First-principles data

formula & symmetry & theory & result \\
\hline
AuO$_2$ (gold dioxide) & P4$_2$/mnm & r2SCAN & unit cell volume 70.86 Å³; number of formula units Z 2 \\
BaMg$_4$GeSi$_2$ & P4/mmm & BEEF-vdW & cell volume 185.6 Å³; number of formula units Z 1 \\
CsPu$_3$F$_9$ & P-6m2 & r²SCAN+U & volume of the unit cell (13 atoms) 284.4 Å³ \\
Li$_7$Ge$_2$ & Cmmm & PBE & cell volume V (Z = 4) 545.5 Å³; volume per atom 15.15 Å³ \\
PdAlO$_2$ & P6$_3$/mmc & r2SCAN & volume of the conventional unit cell 82.88 Å³; number of atoms in the cell 8 \\
Cu$_3$La$_2$AlO$_6$ & C2/m & SevenNet-l3i5 (machine-learned potential) & volume of the conventional unit cell 364.3 Å³; number of formula units Z 2 \\
SbO(PO$_4$) & C2/c & r²SCAN+rVV10 & unit cell volume 344.1 Å³; number of atoms in the cell 28 \\
InGa$_2$AlSe$_6$ & R3 & PBEsol & unit cell volume (hexagonal axes, 30 atoms) 661.6 Å³ \\
Ni3Pt13 & Amm2 & r2SCAN & unit-cell volume (Z = 2) 468.2 Å³; volume per atom 14.63 Å³ \\
Zn$_2$Al & I4/mmm & r2SCAN & unit cell volume 90.12 Å³; number of formula units Z 2; volume per atom 15.02 Å³ \\
Bi (elemental bismuth) & P6$_3$/mmc & AM05 & volume of the unit cell 60.42 Å³; number of atoms in the cell 2; volume per atom 30.21 Å³ \\
Cs$_2$NaPS$_4$ & C2 & r²SCAN+rVV10 & cell volume V (16 atoms) 508.6 Å³ \\
Na3MnCPO7 & P21/m & PBEsol & cell volume 311.4 Å³; number of atoms in the cell 26; volume per atom 11.98 Å³ \\
Pt3Ga2Al3Si & Imm2 & PBEsol & unit cell volume (Z = 2) 302.6 Å³ \\
TaWO$_4$ & Pmn2$_1$ & r2SCAN & unit cell volume 136.5 Å³; number of formula units Z 2 \\
TmNiGe2 & Immm & PBE & unit-cell volume 558.4 Å³; number of atoms in the cell 32 \\